r²SCAN+rVV10 with HSE06 band edges run on Ba2In5P5 (space group Pnma), S on P's site, site 4c at 0.38 0.25 0.51, in the growth that favours it most finished: ΔEf(q = +1) with the Fermi energy at the VBM = 0.66 eV, ΔEf(q = 0) with the Fermi energy at the VBM = 1.50 eV, ΔEf(q = -1) with the Fermi energy at the VBM = 2.52 eV